{"compound": "HfNb₂Ga", "space_group": "Cmcm, #63", "method": "r2SCAN meta-GGA", "field gradient Vzz (Hf) [×10²¹ V/m²]": 14.8, "field gradient's asymmetry (Hf)": 0.11, "quadrupole coupling size (Hf) [MHz]": 1206, "highest NQR line (Hf) [MHz]": 258, "field gradient Vzz (Ga) [×10²¹ V/m²]": 5.14, "field gradient's asymmetry (Ga)": 0.33}
{"compound": "ZrTi2Ni4P4", "space_group": "Pm", "method": "r2SCAN meta-GGA", "field gradient Vzz (Zr) [×10²¹ V/m²]": 5.52, "field gradient's asymmetry (Zr)": 0.88, "quadrupole coupling size (Zr) [MHz]": 23.5, "highest NQR line (Zr) [MHz]": 6.34}
{"compound": "Na4CrIr3S8", "space_group": "R-3m", "method": "r2SCAN meta-GGA", "field gradient Vzz (Cr) [×10²¹ V/m²]": 2.08, "field gradient's asymmetry (Cr)": 0.01, "quadrupole coupling size (Cr) [MHz]": 7.53, "highest NQR line (Cr) [MHz]": 3.77}
{"compound": "ZrTiCoPd", "space_group": "P4mm", "method": "r2SCAN meta-GGA", "field gradient Vzz (Zr) [×10²¹ V/m²]": -6.41, "field gradient's asymmetry (Zr)": 0.00, "quadrupole coupling size (Zr) [MHz]": 27.3, "highest NQR line (Zr) [MHz]": 8.18, "field gradient Vzz (Ti) [×10²¹ V/m²]": 1.66, "field gradient's asymmetry (Ti)": 0.00}
{"compound": "Ni₃CrSe₂S₂", "space_group": "Cmm2, #35", "method": "r2SCAN meta-GGA", "field gradient Vzz (Cr) [×10²¹ V/m²]": 0.25, "field gradient's asymmetry (Cr)": 0.01, "quadrupole coupling size (Cr) [MHz]": 0.908, "highest NQR line (Cr) [MHz]": 0.454, "field gradient Vzz (Se) [×10²¹ V/m²]": -5.46, "field gradient's asymmetry (Se)": 0.09}
{"compound": "SrLa₅In₄", "space_group": "P4/mmm, #123", "method": "r2SCAN meta-GGA", "field gradient Vzz (Sr) [×10²¹ V/m²]": -2.52, "field gradient's asymmetry (Sr)": 0.00, "quadrupole coupling size (Sr) [MHz]": 18.6, "highest NQR line (Sr) [MHz]": 3.09}
{"compound": "SrRhCuIn", "space_group": "R3m", "method": "r2SCAN meta-GGA", "field gradient Vzz (Cu) [×10²¹ V/m²]": 6.35, "field gradient's asymmetry (Cu)": 0.00, "quadrupole coupling size (Cu) [MHz]": 33.8, "highest NQR line (Cu) [MHz]": 16.9, "field gradient Vzz (In) [×10²¹ V/m²]": 22.5, "field gradient's asymmetry (In)": 0.00}
{"compound": "CaMgSb₂", "space_group": "Pnma, #62", "method": "r2SCAN+rVV10", "field gradient Vzz (Ca) [×10²¹ V/m²]": -0.34, "field gradient's asymmetry (Ca)": 0.97, "quadrupole coupling size (Ca) [MHz]": 0.338, "highest NQR line (Ca) [MHz]": 0.065}
{"compound": "Y₂Mo₂Si₂C", "space_group": "C2/m, #12", "method": "r2SCAN meta-GGA", "field gradient Vzz (Y) [×10²¹ V/m²]": 2.09, "field gradient's asymmetry (Y)": 0.17, "field gradient Vzz (Mo) [×10²¹ V/m²]": -9.77, "field gradient's asymmetry (Mo)": 0.63, "quadrupole coupling size (Mo) [MHz]": 5.20, "highest NQR line (Mo) [MHz]": 1.46}
{"compound": "FrRaBi", "space_group": "Pnma, #62", "method": "r2SCAN+rVV10", "field gradient Vzz (Fr) [×10²¹ V/m²]": 8.77, "field gradient's asymmetry (Fr)": 0.61, "field gradient Vzz (Ra) [×10²¹ V/m²]": 10.2, "field gradient's asymmetry (Ra)": 0.37, "field gradient Vzz (Bi) [×10²¹ V/m²]": 5.76, "field gradient's asymmetry (Bi)": 0.11}
{"compound": "Rb6KO4", "space_group": "P63mc", "method": "r2SCAN+rVV10", "field gradient Vzz (K) [×10²¹ V/m²]": -0.93, "field gradient's asymmetry (K)": 0.90, "quadrupole coupling size (K) [MHz]": 1.36, "highest NQR line (K) [MHz]": 0.764}
{"compound": "RbAuS", "space_group": "Cmcm, #63", "method": "r2SCAN+rVV10", "field gradient Vzz (Rb) [×10²¹ V/m²]": -5.93, "field gradient's asymmetry (Rb)": 0.88, "quadrupole coupling size (Rb) [MHz]": 19.2, "highest NQR line (Rb) [MHz]": 10.7, "field gradient Vzz (S) [×10²¹ V/m²]": -12.1, "field gradient's asymmetry (S)": 0.17}